Simulation summary

| crystal | symmetry | system | method | result |
|---|---|---|---|---|
| BaVSe3 | #36 | - | r2SCAN+rVV10 | site-resolved magnetic moment (V) 1.13 μ_B |
| Ca2Cu3AgAl4 | #115 | - | r2SCAN | colour parameter L* 88; redness (a*) -2; b* 10; metric chroma C*ab 10 |
| CsPbInSe3 | Cmcm | - | r2SCAN+rVV10 | number of electrons in occupied 5p states per Cs atom 6.0; VBM-referenced center of mass of the occupied Cs 5p partial DOS -8.52 eV; number of electrons in occupied 6s states per Pb atom 1.9; VBM-referenced center of mass of the occupied Pb 6s partial DOS -6.92 eV; number of electrons in occupied 6p states per Pb atom 1.6; number of electrons in occupied 5s states per In atom 1.0 |
| hexagonal La2O2S | P-3m1 | on the r2SCAN structure | HISS | calculated band-gap energy 4.54 eV |
| CrVO4-type VPO4 | #63 | - | r2SCAN | total magnetic moment per atom 0.00 μB per atom |
| K2GaBC2 | #12 | - | HSEsol | volume per atom 14.3 Å³/atom |
| ScCrAsO6 | P42nm | - | r2SCAN+U | effective mass of conduction electrons within the a–b plane 6.3 m₀; electron effective mass along the c axis 6.9 m₀ |
| BiGaSe3(010) surface | #11 | film thickness 11.7 Å | HSE06 | conduction band minimum below the vacuum level 4.03 eV |